Calculated properties

[r2SCAN+rVV10] Y2Te5 [Cmcm]: volume-normalized absorption cross section of a small nanosphere in water (400–700 nm) = 20 μm²/μm³, volume-normalized absorption cross section of a small nanosphere in water (700–1350 nm) = 3.3 μm²/μm³
[r2SCAN] Th2Al2C3 [Pnnm]: volume-normalized absorption cross section of a small nanosphere in water (400–700 nm) = 9.8 μm²/μm³, volume-normalized absorption cross section of a small nanosphere in water (700–1350 nm) = 2.5 μm²/μm³
[r2SCAN] Mg15Ag [P-6m2]: volume-normalized absorption cross section of a small nanosphere in water (400–700 nm) = 4.5 μm²/μm³, volume-normalized absorption cross section of a small nanosphere in water (700–1350 nm) = 1.0 μm²/μm³
[r2SCAN] ScRu4Ge3 [I4/mmm]: volume-normalized absorption cross section of a small nanosphere in water (400–700 nm) = 8.9 μm²/μm³, volume-normalized absorption cross section of a small nanosphere in water (700–1350 nm) = 5.6 μm²/μm³